Computed values

Calculations on Ag1 Ga17 Zn11 [No. 8] with r2SCAN meta-GGA yield a silver 4d density of states at the Fermi energy per eV per silver atom of 0.062, a zinc 3d density of states at the Fermi energy per eV per zinc atom of 0.012, a gallium 4s density of states at the Fermi energy per eV per gallium atom of 0.10 and a gallium 4p density of states at the Fermi energy per eV per gallium atom of 0.30.